Calculated properties

We ran HSE12s on the (100) facet of Ta3Pd (Cmmm, orthorhombic) (t_film = 6.9 Å) and found that its DOS within ~0.2 eV of EF is 0.862 states/eV per atom.
When Ba2CaS3 (P-3m1) is calculated with r²SCAN, the computed bandgap is 2.5 eV.